[DFT (PBE)] monoclinic Zn₄Sn₃GeO₁₂ (Cm, no. 8): volume of the unit cell = 661.0 Å³, number of atoms in the cell = 40, volume per atom = 16.52 Å³
[SevenNet-l3i5 (machine-learned potential)] Cr6FeNi (Pm-3): conventional cell volume = 91.92 Å³, number of formula units Z = 1
[optB88-vdW] monoclinic CSi₅ (C2/m, no. 12): conventional cell volume (Z = 4) = 401.6 Å³
[r2SCAN meta-GGA] monoclinic La₂TeO₆ (P2/c, no. 13): unit cell volume (Z = 4) = 527.4 Å³, volume per atom = 14.65 Å³
[vdW-DF-cx] monoclinic Bi₃S₄ (C2/m, no. 12): unit cell volume = 356.6 Å³, number of atoms in the cell = 14
[r2SCAN meta-GGA] AcGeRuO6 (P-31c): volume of the conventional unit cell = 243.5 Å³, number of atoms in the cell = 18
[r2SCAN meta-GGA] cubic Na₃TaS₄ (I4̄3m, no. 217): conventional cell volume (Z = 2) = 364.5 Å³
[DFT (PBEsol)] cubic LaScIr₄ (F4̄3m, no. 216): unit cell volume = 422.4 Å³, number of formula units Z = 4
[HSE06+D3] orthorhombic PbZrS₃ (Pnma, no. 62): cell volume (20 atoms) = 449.8 Å³
[PET-MAD-S 1.6 (machine-learned potential)] rhombohedral InBNSb (R3m, no. 160): unit cell volume (hexagonal axes) = 208.4 Å³, number of atoms in the cell = 12, volume per atom = 17.36 Å³
[DFT (PBEsol)] ZnInNO (Pca21): conventional cell volume = 218.5 Å³, number of formula units Z = 4
[HSE06 hybrid DFT] LaCoGaSi (Cmcm): cell volume V (16 atoms) = 298.3 Å³
[DFT (PBEsol)] tetragonal FeNiAu₂ (P4mm, no. 99): unit cell volume (Z = 1) = 56.21 Å³
[optB88-vdW] monoclinic Hf₂S₃Te (Pm, no. 6): volume of the unit cell (6 atoms) = 150.3 Å³
[DFT (PBEsol)] Rb2NbI6 (Fm-3m): unit cell volume (36 atoms) = 1417 Å³, volume per atom = 39.37 Å³
[DFT-LDA] orthorhombic Ag₂ZnGeS₂Se₂ (Fmm2, no. 42): volume of the unit cell (Z = 4) = 713.8 Å³
[SOGGA] rhombohedral Ta₂W₄Ti (R3̄m, no. 166): volume of the unit cell (hexagonal axes, 21 atoms) = 337.8 Å³, volume per atom = 16.08 Å³
[PET-MAD-S 1.6+D3(BJ) (machine-learned potential)] Rb2B2SeS5 (P21): unit-cell volume (20 atoms) = 463.2 Å³
[AM05] SrPd2SnP (I4mm): cell volume = 200.5 Å³, number of formula units Z = 2
[SevenNet-0+D3(BJ) (machine-learned potential)] Nb2Co2SnPb (P-4m2): unit cell volume (Z = 1) = 105.2 Å³
[SevenNet-l3i5 (machine-learned potential)] tetragonal Mg₂ScNbO₆ (P4/mmm, no. 123): conventional cell volume = 129.0 Å³, number of formula units Z = 1
[r2SCAN meta-GGA] trigonal Pb₂Hg₃SnS₆ (P3m1, no. 156): unit cell volume = 280.1 Å³, number of formula units Z = 1
[SevenNet-0+D3(BJ) (machine-learned potential)] orthorhombic BeCd₂SeTe₂ (Imm2, no. 44): unit-cell volume = 328.7 Å³, number of formula units Z = 2
[DFT (PBEsol)] tetragonal Ba₂Co₂OS₂F₂ (I4/mmm, no. 139): volume of the conventional unit cell (18 atoms) = 301.8 Å³, volume per atom = 16.77 Å³